First-principles data

According to r2SCAN, ordered Sr0.5Ca0.5Al2 (#216) has a root-mean-square band velocity at EF of 7.94 10⁵ m/s, an a-axis plasma energy ħω_p of 5.62 eV, an ωp (E ∥ b) of 5.62 eV and an intraband plasma frequency for c-axis polarisation of 5.62 eV. At the r2SCAN level, Ca5B3N6 (#229) shows a root-mean-square band velocity at EF of 2.23 10⁵ m/s, an a-axis plasma energy ħω_p of 1.94 eV, an ωp (E ∥ b) of 1.94 eV and an intraband plasma frequency for c-axis polarisation of 1.94 eV. According to r2SCAN, Zn2GaAl3 (P-3m1) has a root-mean-square band velocity at EF of 13.30 10⁵ m/s, an a-axis plasma energy ħω_p of 10.27 eV, an ωp (E ∥ b) of 10.27 eV and an intraband plasma frequency for c-axis polarisation of 9.61 eV. According to r2SCAN, YGa intermetallic (#63) has a root-mean-square band velocity at EF of 4.29 10⁵ m/s, an a-axis plasma energy ħω_p of 3.21 eV, an ωp (E ∥ b) of 2.63 eV and an intraband plasma frequency for c-axis polarisation of 3.82 eV.